Simulation summary

Within SOGGA11, cubic Fe4HgTa (F-43m) is found to have a total magnetic moment per atom of 1.1 μB/atom.
CuGeF4 (C2/c) was studied in PBEsol+U, where its total magnetic moment per atom equals 0.2 μB/atom.
β-FeSe (P4/nmm) was studied in r2SCAN+rVV10, where its total magnetic moment per atom equals 0.0 μB/atom.
tetragonal CoMg30NbO32 (P4/mmm) was studied in r2SCAN+U, where its total magnetic moment per atom equals 0.0 μB/atom.
Within r2SCAN, orthorhombic Al2FeLa3O9 (Cmmm) (uniaxial strain ∥ [010]: +1.6%) is found to have a total magnetic moment per atom of 0.3 μB/atom.
Within r2SCAN, Sc5NbZn4 (P4/mmm) is found to have a total magnetic moment per atom of 0.0 μB/atom.
Within r2SCAN+rVV10, Mg2Sn2AsP3 (C2) is found to have a total magnetic moment per atom of 0.0 μB/atom.
tetragonal FeInZr2 (P4/mmm) was studied in mBEEF (remark: doubtful: it relaxed to a cell whose proportions differ from the given one's by over 8%), where its total magnetic moment per atom equals 0.2 μB/atom.
Within OFR2, L10 MnRh (P4/mmm) is found to have a total magnetic moment per atom of 2.0 μB/atom.
tetragonal O6RuSbSc (P4_2nm) was studied in r2SCAN, where its total magnetic moment per atom equals 0.0 μB/atom.
triclinic FeNb2O9Sr3 (P-1) was studied in r2SCAN+U, where its total magnetic moment per atom equals 0.0 μB/atom.
hexagonal Te2V (P-6m2) (+2% (0001) biaxial strain) was studied in LDA (VWN), where its total magnetic moment per atom equals 0.3 μB/atom.
orthorhombic Mn2S4Sn (Cmmm) was studied in r2SCAN, where its total magnetic moment per atom equals 0.0 μB/atom.
monoclinic NpO6Ra2Sr (P2_1/c) was studied in r2SCAN+U, where its total magnetic moment per atom equals 0.0 μB/atom.
monoclinic Cl5KNp (C2/c) was studied in r2SCAN+rVV10, where its total magnetic moment per atom equals 0.0 μB/atom.
Within r2SCAN, orthorhombic CuW (Pbcm) is found to have a total magnetic moment per atom of 0.0 μB/atom.